r²SCAN run on rhombohedral LaGaO3 [R-3c], (11-20) surface, ending in 2 O over O finished: energy of occupied surface states above the valence band maximum = 0.22 eV, onset of empty surface states below the bulk CB edge = 0.89 eV, isotropic surface stress f (tensile positive) = 1.8 N/m